When Ni3Sn2Bi2 (Cm, No. 8) is calculated with GGA-PBE, the unit-cell volume (Z = 2) is 282.1 Å³ and the volume per atom is 20.15 Å³.

When TiV3 (P4/nmm) is calculated with HSEsol, the unit-cell volume is 109.9 Å³ and the number of atoms in the cell is 8.

When MnZn4Se5 (R3m, No. 160) is calculated with GGA-PBE, the unit-cell volume (hexagonal axes) is 736.2 Å³ and the number of formula units Z is 3.

We ran r²SCAN on Na3Ag3As2 (R-3m, No. 166) and found that its unit-cell volume (hexagonal axes) is 556.7 Å³, its number of atoms in the cell is 24 and its volume per atom is 23.20 Å³.